Calculated properties

Sc2SnTe4 in Cmmm was studied in r²SCAN+SOC, where its cell volume equals 420.0 Å³ and its number of atoms in the cell equals 14.
Within MACE-MPA-0 (machine-learned potential), ZrV4N5 in R-3m is found to have a unit cell volume (hexagonal axes) of 278.9 Å³ and a number of formula units Z of 3.
Within DFT (LDA), fcc Ir in Fm-3m is found to have a unit cell volume of 55.48 Å³, a number of atoms in the cell of 4 and a volume per atom of 13.87 Å³.
InGa3P3As in Amm2 was studied in MACE-MPA-0+D3(BJ) (machine-learned potential), where its unit cell volume equals 356.5 Å³ and its number of formula units Z equals 2.